Calculated properties

formula	symmetry	theory	result
tetragonal Ba4 S10 Zr3	I4/mmm	CHGNet 0.3.0 (machine-learned potential)	cell volume (34 atoms) 914.8 Å³
Ta2Si3	C2/m	r2SCAN meta-GGA	cell volume (Z = 2) 149.7 Å³; volume per atom 14.97 Å³
triclinic Al2 Ca1 Mg3 Te7	P1	r2SCAN meta-GGA	cell volume (13 atoms) 455.6 Å³
tetragonal Bi1 Hf1 Zn1	I4/mmm	DFT (PBEsol)	cell volume (12 atoms) 260.9 Å³
C40 tantalum disilicide	P6$_4$22	DFT-LDA	cell volume 126.7 Å³; number of formula units Z 3
monoclinic Cs1 Ga1 Pt2 Se6	P2/m	r²SCAN+rVV10	cell volume (20 atoms) 582.6 Å³
PdCoOS	R3m	SevenNet-l3i5 (machine-learned potential)	cell volume (hexagonal axes, 12 atoms) 158.9 Å³; volume per atom 13.24 Å³
orthorhombic Pt4 Ti1	Imma	PET-OMat-S (machine-learned potential)	cell volume (20 atoms) 315.1 Å³
La8P3NSe4	R-3m	r²SCAN+rVV10	cell volume (hexagonal axes) 1281 Å³; number of formula units Z 3
tetragonal F4 I1 Rb1	I4/mcm	r2SCAN meta-GGA	cell volume (24 atoms) 505.2 Å³
orthorhombic Co1 Rh2 W1	Ama2	PET-OMat-S (machine-learned potential)	cell volume 216.7 Å³; number of formula units Z 4
Ti8VB18	P6/mmm	r2SCAN meta-GGA	cell volume (Z = 1) 227.3 Å³